HSE06 run on delafossite copper indium oxide, palladium replacing indium, substitution level 1/7 finished: calculated gap between filled and empty levels = 1.155 eV, net spin moment of the cell = 1 μB, largest spin moment on one atom = 0.612 μB
r²SCAN+U run on GaCrSnO6 [P4_2nm] finished: states at the Fermi level per eV per atom of its element (Ga 4s) = 0.00, states at the Fermi level per eV per atom of its element (Ga 4p) = 0.004, states at the Fermi level per eV per atom of its element (Cr 3d) = 0.11, states at the Fermi level per eV per atom of its element (Sn 5s) = 0.00, states at the Fermi level per eV per atom of its element (Sn 5p) = 0.005, states at the Fermi level per eV per atom of its element (O 2p) = 0.020
r²SCAN+rVV10 run on Ag4Sn2Te5 [R-3m] finished: field gradient Vzz (Sn) = 0.99 ×10²¹ V/m², field gradient's asymmetry (Sn) = 0.00
r2SCAN run on GaMo4Te4Se4 [F-43m] finished: log moment slope with log volume = 0.60, hydrostatic bulk modulus = 65.1 GPa
r2SCAN run on YGa2Bi [P4/mmm] finished: mean Bader basin volume (Y) = 16.6 Å³, mean Bader basin volume (Ga) = 22.7 Å³, mean Bader basin volume (Bi) = 30.4 Å³
r2SCAN run on LaRu2SnP [P4/nmm] finished: unscreened plasma energy of free electrons = 3.73 eV, least unscreened plasma energy over polarisations = 2.68 eV, lowest plasmon = 16.05 eV, plasmonic quality −ε1/ε2 at 633 nm = 0.05, sunlight absorbed by an opaque piece = 45 %, daylight through a 10 nm film = 26 %
HSE06+SOC run on As8Te9 [R-3m], CB electrons finished: Seebeck coefficient at 600 K (doping 1e+18 per cm³) = -47 μV/K, Seebeck coefficient at 600 K (doping 1e+19 per cm³) = -58 μV/K, Seebeck coefficient at 600 K (doping 1e+20 per cm³) = -95 μV/K
r2SCAN run on PtCu2Zn8 [Imm2] finished: mean Bader basin volume (Pt) = 20.9 Å³, mean Bader basin volume (Cu) = 14.0 Å³, mean Bader basin volume (Zn) = 13.0 Å³
rev-vdW-DF2 run on W2TiS2Se2Te2 [P3m1] finished: calculated band gap = 0.0 eV
optB86b-vdW run on Fe2Pd [Fd-3m] finished: net moment = 1.6 μB/atom
r2SCAN run on SrCaBiSbO6 [P222] finished: mean Bader charge (Sr) = 1.65 e, mean Bader charge (Ca) = 1.63 e, mean Bader charge (Bi) = 1.97 e, mean Bader charge (Sb) = 3.03 e, mean Bader charge (O) = -1.38 e
r²SCAN with HSE06 band edges run on Y2(CO3)3 (yttrium(III) carbonate) [I2_13], chlorine replacing oxygen, Wyckoff position 12b at (0.48, 0, 0.25), most favourable chemical potential limit for the defect (remark: further charges may be stable) finished: formation energy with Fermi level at valence band top (charge +1) = -1.92 eV, formation energy with Fermi level at valence band top (charge 0) = 2.29 eV, formation energy with Fermi level at valence band top (charge -1) = 6.82 eV
vdW-DF3-opt1 run on SiS2 (silicon disulfide) [P4_2/mnm] (remark: doubtful: the gap is so narrow that the bands may be crossed or inverted) finished: calculated smallest direct gap = 0.537 eV
r2SCAN run on EuC2 (europium dicarbide) [I4/mmm] finished: mean Bader charge (Eu) = 1.66 e, mean Bader charge (C) = -0.83 e
r2SCAN run on TmPdZn [P-62m] finished: nearest neighbours (Pd–Zn) = 2.62 Å, nearest neighbours (Tm–Pd) = 2.89 Å
r2SCAN run on BaMgPF [P4/nmm], calculated at 600 K finished: frequency below which heat is carried in 100 nm grains (50%) = 81 cm-1, frequency below which heat is carried in 100 nm grains (90%) = 233 cm-1